- Te3Cl2 [P21/c, #14], neutral missing Te atom, in the tellurium-rich limit, 4e position at fractional coordinates 0.01, 0.25, 0.41: r2SCAN+rVV10 ΔM_tot 0.0 Bohr magnetons
- IrCaSr3O6 [R-3c, #167], neutral missing Sr atom, Sr-rich limit: r2SCAN (remark: ends as Ca on Sr's site, 4.9 Å from a vacancy of Ca) ΔM_tot 2 Bohr magnetons
- mullite-type Fe4Bi2O9, neutral missing Bi atom, Bi-rich limit: r2SCAN+U ΔM_tot 1 Bohr magnetons
- orthorhombic CaGeO3 perovskite, neutral missing Ge atom, Ge-rich limit: r2SCAN ΔM_tot 0.0 Bohr magnetons
- 6H-perovskite Ru2NiBa3O9, neutral missing O atom, 6h position, fractional coordinates 0.52, 0.03, 0.25, under oxygen-rich conditions: r2SCAN+U ΔM_tot 0.0 Bohr magnetons